Computed values

Calculations on the (010) surface of C4H3KN2O4 (space group C2/c) (ending in O over C, from the bulk band edges) with hybrid DFT (HSE06) yield a surface EA of 2.63 eV.

Calculations on alpha-magnesium pyrovanadate(10-1) (O termination above O, O and MgV, from the bulk band edges) with hybrid DFT (HSE06) yield a surface EA of 4.24 eV.

Calculations on In2Ga3AsSb4(11-20) (space group R3m) (film thickness 4.4 Å) with hybrid DFT (HSE06) yield a surface EA of 3.59 eV.

Calculations on the (100) facet of Ba2IrO5 (barium iridium oxide) (space group Pnma) (Ba (out of BaIr) termination above 2 O, O, Ir (out of BaIr) and BaO, from the bulk band edges) with hybrid DFT (HSE06) yield a surface EA of 3.60 eV.

Calculations on the (010) facet of LuYO2(O2) (space group Cm) (LuYO2(O2) termination above LuYO2(O2), from the bulk band edges) with hybrid DFT (HSE06) yield a surface EA of -0.23 eV.

With PBEsol+D3(BJ), we obtain for the (11-20) facet of BeZnTe2 (beryllium zinc telluride) (space group P3m1) (film thickness 10.3 Å) a surface EA of 3.43 eV.

With DFT (r2SCAN), we obtain for MnPbTeO6(11-20) (space group P312) (film thickness 7.7 Å) (remark: not the ground state) a surface EA of 5.21 eV.

With r²SCAN+rVV10, we obtain for the (0001) surface of Sb4SiTe7 (space group P-3m1) (ending in Te over Sb, Te and Si, from the bulk band edges) a surface EA of 4.22 eV.